- orthorhombic CrPS3 (Pnma, #62): r2SCAN+rVV10 largest magnetic moment from the spin density integrated over an atomic sphere 2.57 μB, min E(other magnetic orders) − min E(altermagnetic orders) -3.3 meV per magnetic atom
- triclinic ZnGaAlTeSe3 (P1, #1), holes in the valence band: r2SCAN with spin–orbit coupling Seebeck coefficient at 900 K and a carrier concentration of 1e+18 cm⁻³ 687 uV/K, Seebeck coefficient at 900 K and a carrier concentration of 1e+19 cm⁻³ 490 uV/K, Seebeck coefficient at 900 K and a carrier concentration of 1e+20 cm⁻³ 300 uV/K, Seebeck coefficient at 900 K and a carrier concentration of 1e+21 cm⁻³ 138 uV/K
- Sb4O5Cl2 (P21/c), holes: r2SCAN with spin–orbit coupling maximum PF/τ at 300 K with a Seebeck coefficient of at least 100 μV/K in magnitude 3.2 ×10¹⁰ W/(m K² s)
- wurtzite-stannite Li2CdGeS4: r2SCAN meta-GGA ΔHf -1.00 eV atom⁻¹
- tetragonal Cd5Se4Te (I4/mmm, #139): PET-MAD-S 1.6 (machine-learned potential) modulus of rigidity (Hill average) 29.31 GPa, VRH-averaged elastic modulus E 75.52 GPa, C11 97.24 GPa, C12 44.21 GPa, C13 37.14 GPa, C33 103.8 GPa
- K3Y3TiSe8 (R-3m): r2SCAN+rVV10 me* 2.30 m_e
- monoclinic K3Ba2PaS6 (C2/m, #12): r2SCAN meta-GGA bandgap (r2SCAN, SOC not included) 2.30 eV
- CdZnSi2As4 (I-4), holes: HSE06 with spin–orbit coupling Seebeck coefficient at 300 K and a carrier concentration of 1e+18 cm⁻³ 424 uV/K, Seebeck coefficient at 300 K and a carrier concentration of 1e+19 cm⁻³ 246 uV/K, Seebeck coefficient at 300 K and a carrier concentration of 1e+20 cm⁻³ 120 uV/K, Seebeck coefficient at 300 K and a carrier concentration of 1e+21 cm⁻³ 47 uV/K
- Ba2GaSe4 (P21/m): r2SCAN+rVV10 DOS at the Fermi level 0.074 per eV per atom
- Y2Cu3Zn4Al (P-4m2), neutral Al-on-Y antisite, 40-atom cell: r2SCAN meta-GGA N(E) within ~0.4 eV of EF 0.469 states/eV per atom
- cotunnite HfO2 (Pnma), Ta on Hf's site: HSE06 hybrid DFT (+1/0) level relative to the valence band maximum 4.36 eV, (+1/0) level's depth below the conduction band minimum 0.62 eV, (0/−1) level relative to the valence band maximum 4.81 eV, (0/−1) level's depth below the conduction band minimum 0.17 eV
- rhombohedral MnCr2GeS6 (R3, #146): r2SCAN meta-GGA calculated minimum direct band gap 0.77 eV
- tetragonal Nb2WZn (P4/mmm, #123): HSE06 hybrid DFT lowest zone-center optical phonon frequency (negative if imaginary) 145.3 cm^-1
- tetragonal YScRuSi2 (I-4m2, #119): r2SCAN meta-GGA silicon 3p occupation number per atom 3.0, centre of gravity of the occupied Si 3p states with respect to the Fermi energy -3.09 eV
- ScS(100) (Fm-3m) on an AuSn(0001) (P63/mmc) substrate: r2SCAN+rVV10 shortest interatomic distance across the interface 2.72 angstrom
- monoclinic K3LaY2Te6 (C2/m, #12): r2SCAN shifted to the HSE06 gap with spin–orbit coupling refractive index n for 589 nm light polarised normal to (001) 2.56, refractive index nb at 589 nm 2.86, refractive index for 589 nm light polarised parallel to the a-axis 2.86